Computed values

| Formula | Space group | Method | Remark | Result |
|---|---|---|---|---|
| VTi2W3 | P4/mmm | MACE-MPA-0 (machine-learned potential) | - | volume of the unit cell 93.15 Å³; number of formula units Z 1 |
| GeSb2SeTe3 | R3m | LDA | - | volume of the unit cell (hexagonal axes) 589.8 Å³; number of atoms in the cell 21; volume per atom 28.09 Å³ |
| MoPt2Au | P4/mmm | SevenNet-l3i5 (machine-learned potential) | - | volume of the unit cell 64.95 Å³; number of atoms in the cell 4 |
| CHN2Se2 | P21/m | r²SCAN+D4 | - | volume of the unit cell 390.5 Å³; number of atoms in the cell 24 |
| KNiC2 | P4/mmm | r²SCAN+rVV10 | - | volume of the unit cell (Z = 1) 87.12 Å³ |
| LiNbOsPb | F-43m | SCAN | - | volume of the unit cell (16 atoms) 258.2 Å³; volume per atom 16.13 Å³ |
| Sr2MnInSe5 | Cmc21 | r²SCAN+rVV10 | - | volume of the unit cell 954.7 Å³; number of atoms in the cell 36 |
| ZrNbFe4 | F-43m | GGA-PBEsol | - | volume of the unit cell (24 atoms) 316.6 Å³ |
| Fe3NiO4 | Pmmm | PET-OMat-S (machine-learned potential) | - | volume of the unit cell 83.07 Å³; number of formula units Z 1 |
| SrPbSn | P63/mmc | GGA-PBEsol | - | volume of the unit cell (Z = 4) 401.6 Å³; volume per atom 33.47 Å³ |
| HfTiSi2 | P21/m | GGA-PBEsol | - | volume of the unit cell (8 atoms) 125.8 Å³ |
| WMoSe4 | P-3m1 | LDA | - | volume of the unit cell 237.8 Å³; number of formula units Z 2; volume per atom 19.82 Å³ |
| LaZrN2 | R-3m | r²SCAN | - | volume of the unit cell (hexagonal axes) 175.4 Å³; number of formula units Z 3 |
| WRh | Pmma | HSEsol | - | volume of the unit cell (12 atoms) 170.2 Å³; volume per atom 14.18 Å³ |
| W2GaC | R3m | HSE | - | volume of the unit cell (hexagonal axes, 12 atoms) 157.1 Å³ |
| BaAg4Zn4 | I4/m | r²SCAN | - | volume of the unit cell (18 atoms) 381.6 Å³ |
| Ti3Si | Cmcm | optB88-vdW | - | volume of the unit cell (16 atoms) 247.8 Å³ |
| CsAg2SbCl6 | R3 | r²SCAN+rVV10 | - | volume of the unit cell (hexagonal axes) 841.8 Å³; number of formula units Z 3; volume per atom 28.06 Å³ |
| Zr4PSe5 | C2/m | HSE | - | volume of the unit cell (Z = 2) 457.9 Å³; volume per atom 22.89 Å³ |
| Ta3PtN | Pmmm | MACE-MPA-0 (machine-learned potential) | - | volume of the unit cell (5 atoms) 74.26 Å³ |
| La2Pt2I | P-6m2 | r²SCANh | - | volume of the unit cell 152.2 Å³; number of atoms in the cell 5; volume per atom 30.44 Å³ |
| Ba2CaTi3O9 | Cmmm | rigid-ion Morse (force field) | - | volume of the unit cell (30 atoms) 370.6 Å³; volume per atom 12.35 Å³ |
| RbScF4 | Cmc21 | r²SCAN | - | volume of the unit cell 417.1 Å³; number of formula units Z 4 |
| GdSc3O6 | Pbca | r²SCAN | - | volume of the unit cell 984.0 Å³; number of formula units Z 8; volume per atom 12.30 Å³ |
| ReSSe | Cm | rev-vdW-DF2 | - | volume of the unit cell (Z = 4) 231.1 Å³; volume per atom 19.26 Å³ |
| Ba2CuSi2O7 | P-421m | r²SCAN | - | volume of the unit cell (Z = 2) 366.5 Å³ |
| D022 TaAl3 | I4/mmm | RPBE | - | volume of the unit cell 130.1 Å³; number of atoms in the cell 8; volume per atom 16.27 Å³ |
| Pb4Ga4GeS12 | P-421c | RPBE | - | volume of the unit cell (Z = 2) 1153 Å³ |
| WSSe | P3m1 | GFN1-xTB (tight binding) | doubtful: it relaxed to a cell whose proportions differ from the given one's by over 8% | volume of the unit cell 160.1 Å³; number of formula units Z 3; volume per atom 17.79 Å³ |
| Cs2CoSiO5 | Aem2 | r²SCAN | - | volume of the unit cell 717.5 Å³; number of formula units Z 4; volume per atom 19.93 Å³ |
| LaAl2Si2 | P-3m1 | optB88-vdW | - | volume of the unit cell 109.6 Å³; number of atoms in the cell 5 |
| Ca3Mg2Cu2P4 | P-3m1 | r²SCAN | - | volume of the unit cell 216.3 Å³; number of formula units Z 1 |